Calculated properties

LAK predicts that Nb2TaMo2 in I4/mmm has a volume of 17.8 Å³/atom. r²SCAN predicts that Sc3HfCo4 in Pmmm has a shear modulus of 72.3 GPa, a Young's modulus of 179 GPa, a Poisson ratio of 0.24, a density of 7.33 g/cm³, a hydrostatic bulk modulus of 115 GPa and a universal anisotropy index of 0.03. r²SCAN predicts that Pb2HfTiO6 in Cm has a bulk modulus of 120 GPa. r²SCAN predicts that LaBiF6 in Amm2 has an energy above hull of 22 meV/atom, a cohesive energy of 4.97 eV/atom, a density of 6.90 g/cm³ and a formation energy with spin-orbit coupling of -3.460 eV/atom. r²SCAN predicts that Th2Ni17-type Ti2Be17 has a shear modulus of 157 GPa, a Young's modulus of 337 GPa, a Poisson ratio of 0.07, a density of 2.48 g/cm³, a hydrostatic bulk modulus of 130 GPa and a universal anisotropy index of 0.02. Measurements on Ti2Be17 (rhombohedral, R-3m) find a density of 2.46 g/cm³ (X-ray density). r2SCAN shifted to the HSE06 gap predicts that K3Ba2TcO6 in C2/m has a calculated onset above band gap of 0.14 eV, an onset of direct absorption at 10 per μm of 1.87 eV, a direct absorption at 589 nm of 0.095 per μm and an efficiency of an ideal solar cell 0.5 μm thick by direct absorption of 10.5 %. HSE06 gives AgNiTe in P4/nmm a calculated band gap of 0.00 eV. r2SCAN with spin–orbit coupling gives MgZn2P2 in P-3m1 (remark: The undoped crystal's own electrons and holes change the coefficient by 10 μV/K or more up to 10¹⁸ per cm³ at 900 K, and the second set's often at heavier doping and lower temperature too. Those values hang on the gap, and on giving electrons and holes the same relaxation time. r2SCAN usually makes a gap too narrow. HSE06 gives these bands a gap of 1.22 eV) a undoped Seebeck coefficient (a, 600 K) of -485 μV/K, a undoped Seebeck coefficient (a, 900 K) of -347 μV/K, a undoped Seebeck coefficient (c, 600 K) of -432 μV/K and a undoped Seebeck coefficient (c, 900 K) of -241 μV/K. r²SCAN predicts that Sr2PdZn in R3m has a volume of 33.4 Å³/atom. r2SCAN+rVV10 gives NH4F in P63mc a hole mass (in the ab plane) of 15 m_e and a hole mass (along c) of 6.2 m_e. r2SCANh predicts that Rb2SiSb2 in Ibam has a calculated band gap of 1.28 eV. r2SCAN+rVV10 predicts that YInTe2 in R-3m has a permittivity at 633 nm (ε1) of 16 and a permittivity at 633 nm (ε2) of 2.6. r²SCAN gives YSbO4 in I4_1/a an energy of formation of -2.57 eV/atom. HSE06 with spin–orbit coupling gives electrons in ScOF in P21/c (remark: The electrons are so heavy that they may hop rather than move in bands, which the calculation assumes) a highest power factor over relaxation time (300 K) of 17 ×10¹⁰ W/(m K² s), a highest power factor over relaxation time (600 K) of 24 ×10¹⁰ W/(m K² s) and a highest power factor over relaxation time (900 K) of 25 ×10¹⁰ W/(m K² s). r2SCAN+rVV10 predicts that FeGe8As7Te20 in Cm has a density of 6.28 g/cm³, an energy above competing phases of 41 meV/atom and a cohesive energy of 3.03 eV/atom. HSE06 predicts that Zn2Al3GaTe8 in C2 has a calculated band gap of 2.19 eV. r2SCAN+rVV10 predicts that Sr3As4 in Fdd2 (evaluated at temperature T = 600 K) has a lattice thermal conductivity of 0.99 W/(m K), an isotopically pure lattice thermal conductivity of 0.99 W/(m K), a lattice thermal conductivity in 100 nm grains of 0.82 W/(m K), a lattice thermal diffusivity of 0.68 mm²/s, an isochoric heat capacity of 1.45 MJ/(m³ K) and a heat capacity weighted anharmonic linewidth percent of frequency of 4.0. r²SCAN gives CsTbP4O12(1 0 0) surface in P2_1 (O termination above O and P) (remark: 4f levels left out) a filled surface states above valence top of 0.93 eV and a tensile surface stress averaged over directions of 0.8 N/m. r²SCAN predicts that Pa2CoB10 in Pbam has a density of 8.39 g/cm³, an energy above competing phases of -24 meV/atom, a cohesive energy of 6.64 eV/atom and a states at Fermi level of 0.43 per eV per atom. r²SCAN predicts that Sn3Pt on amorphous HfSiO4 (remark: a learned potential made the glass; this method failed a lab check: effective work function on HfO₂) has an effective work function of 4.599 eV. OFR2 predicts that SrMgNi4Sn2 in R-3m has a density of states within about 0.2 eV of the Fermi level of 0.609 states/eV per atom. PET-MAD-S 1.6 (machine-learned potential) gives CaSF in C2/m a volume of 17.8 Å³/atom. r2SCAN+U+rVV10 predicts that Fr6Co2O5 in Cm has an energy above hull of 9 meV/atom, a density of 7.39 g/cm³ and a formation energy with spin-orbit coupling of -1.250 eV/atom. r²SCAN gives GeSiO(PO4)2 in P1 an energy of formation of -2.39 eV/atom.